Calculated properties

TaNbNiP (space group P2$_1$/m)
functional: DFT-r2SCAN
states at the Fermi level: 0.48 per eV per atom